DFT results

According to HSE06 hybrid DFT, Cs2PuCl6 [P-3m1] has a magnetic moment per formula unit of 4.00 μB.
At the r2SCAN meta-GGA level, Mg4FeH6 [Cmmm] shows a total magnetic moment of 0.00 μB per formula unit.
According to r2SCAN meta-GGA, Th3CN2 [P-3m1] has a total magnetic moment of 0.00 μB per formula unit.
According to DFT (PBE), LaRh2Sn [Cmcm] has a total magnetic moment of 0.00 μB/formula unit.
According to HSE06 hybrid DFT, Cs8Pb7SnO12 [P1] has a magnetic moment of 0.00 μB per formula unit.
At the r2SCAN meta-GGA level, Zr4IrCu [I422] shows a total magnetic moment of 0.00 μB per formula unit.
According to r2SCAN meta-GGA, YNb3C3 [Cm] has a net moment per formula unit of 0.00 μB.
According to HSE06 hybrid DFT, Li4Mn(O2)3 [R3c] has a net moment of 0.00 μB per formula unit.